Computed values

Task: estimate the r2SCAN's bands with HSE06's correction to the gap (without spin-orbit coupling) result for DyCu3S3 [R-3] (temperature: 300, doping: 20) (remark: 4f levels left out).
Answer: theoretical energy gap Eg of the underlying band structure (overlap taken as negative) 2.19 eV